First-principles data

According to r2SCAN meta-GGA, rock-salt EuSe [Fm-3m] has an elastic constant C33 of 123 GPa.
In the lab, AgBr (Fm-3m) shows a C44 of 7.3 GPa (single crystal, 298 K). According to HSEsol, rock-salt AgBr [Fm3̄m] has an elastic constant C33 of 71.8 GPa, an elastic constant C44 of 8.3 GPa and an elastic constant C66 of 8.3 GPa.